Calculated properties

Mg6HfS8 (Fm-3m), at 300 K by DFT (r2SCAN) -> frequency at 50% cumulative lattice thermal conductivity 63 cm⁻¹, frequency at 90% cumulative lattice thermal conductivity 235 cm⁻¹